Simulation summary

1. PaNpN2Se (I4mm, No. 107): r2SCAN nearest-neighbour Pa–N distance 2.20 Å, nearest-neighbour Np–N distance 2.34 Å, nearest-neighbour Pa–Se distance 3.35 Å
2. C4H8CuF2N2O2 (P21/c, No. 14): r2SCAN+rVV10 nearest-neighbour H–O distance 0.99 Å, nearest-neighbour H–C distance 1.08 Å, nearest-neighbour N–C distance 1.33 Å, nearest-neighbour H–F distance 1.57 Å, nearest-neighbour Cu–F distance 1.95 Å
3. NaRaH3 (Pm-3m, No. 221): r2SCAN nearest-neighbour Na–H distance 2.17 Å, nearest-neighbour Ra–H distance 3.07 Å
4. W5RhIr6 (Immm, No. 71): r2SCAN nearest-neighbour W–Ir distance 2.73 Å, nearest-neighbour Rh–Ir distance 2.75 Å
5. FeNiRh4Ga2 (P4/mmm, No. 123): r2SCAN nearest-neighbour Fe–Rh distance 2.57 Å, nearest-neighbour Rh–Ga distance 2.57 Å, nearest-neighbour Ni–Rh distance 2.58 Å
6. Na3Tl3CaI8 (R-3m): r2SCAN+rVV10 nearest-neighbour Ca–I distance 3.15 Å, nearest-neighbour Na–I distance 3.20 Å, nearest-neighbour Tl–I distance 3.47 Å
7. SrNiCuGe2 (I-4m2): r2SCAN nearest-neighbour Cu–Ge distance 2.41 Å, nearest-neighbour Ni–Ge distance 2.41 Å, nearest-neighbour Sr–Ge distance 3.28 Å
8. CaAg2In2 (C2/m): r2SCAN nearest-neighbour Ag–In distance 2.77 Å, nearest-neighbour Ca–Ag distance 3.19 Å
9. HfZrNi2Cu2In2 (P-4m2, No. 115): r2SCAN nearest-neighbour Cu–In distance 2.71 Å, nearest-neighbour Hf–Cu distance 2.71 Å, nearest-neighbour Hf–Ni distance 2.71 Å, nearest-neighbour Ni–In distance 2.71 Å, nearest-neighbour Zr–Ni distance 2.74 Å
10. YAg(CO3)2 (C2/c, No. 15): r2SCAN nearest-neighbour C–O distance 1.26 Å, nearest-neighbour Ag–O distance 2.23 Å, nearest-neighbour Y–O distance 2.24 Å
11. Rh2PdAl8 (P-1, No. 2): r2SCAN Al–Al nearest-neighbor distance 2.44 Å, nearest-neighbour Rh–Al distance 2.51 Å, nearest-neighbour Pd–Al distance 2.58 Å
12. Ta2RuB2 (P4/mnc, No. 128): r2SCAN B–B nearest-neighbor distance 1.88 Å, nearest-neighbour Ru–B distance 2.38 Å, nearest-neighbour Ta–B distance 2.40 Å
13. Nb2Ga5 (P4/mbm, No. 127): r2SCAN Ga–Ga nearest-neighbor distance 2.75 Å, nearest-neighbour Nb–Ga distance 2.75 Å
14. IrPd8Pt2 (C2/m): r2SCAN Pd–Pd nearest-neighbor distance 2.72 Å, nearest-neighbour Ir–Pd distance 2.74 Å, Pt–Pt nearest-neighbor distance 2.74 Å
15. YZrCo2 (P4/mmm, No. 123): r2SCAN nearest-neighbour Zr–Co distance 2.73 Å, nearest-neighbour Y–Co distance 2.99 Å
16. TiNb3Ru4 (P4/mmm, No. 123): r2SCAN nearest-neighbour Ti–Ru distance 2.65 Å, nearest-neighbour Nb–Ru distance 2.66 Å
17. ScPdCu (I4mm, No. 107): r2SCAN nearest-neighbour Pd–Cu distance 2.74 Å, nearest-neighbour Sc–Pd distance 2.76 Å
18. Sc2Co2Zn (C2/c, No. 15): r2SCAN Co–Co nearest-neighbor distance 2.21 Å, nearest-neighbour Co–Zn distance 2.47 Å, nearest-neighbour Sc–Co distance 2.65 Å
19. FePuF6 (P-1, No. 2): r2SCAN+U nearest-neighbour Fe–F distance 1.99 Å, nearest-neighbour Pu–F distance 2.20 Å
20. CsSn (P-43n): r2SCAN Sn–Sn nearest-neighbor distance 2.94 Å, nearest-neighbour Cs–Sn distance 3.89 Å
21. Y4AlBi (F-43m, No. 216): r2SCAN nearest-neighbour Y–Bi distance 3.09 Å, nearest-neighbour Y–Al distance 3.11 Å
22. Ba3Ni6V2O8(AsO4)4 (P1, No. 1): r2SCAN+U nearest-neighbour As–O distance 1.66 Å, nearest-neighbour V–O distance 1.66 Å, nearest-neighbour Ni–O distance 2.05 Å, nearest-neighbour Ba–O distance 2.90 Å
23. AgGa3Al4 (Imm2, No. 44): r2SCAN nearest-neighbour Ag–Al distance 2.66 Å, nearest-neighbour Ga–Al distance 2.72 Å
24. SrTiRhP2 (I-4m2, No. 119): r2SCAN nearest-neighbour Rh–P distance 2.42 Å, nearest-neighbour Ti–P distance 2.42 Å, nearest-neighbour Sr–P distance 3.27 Å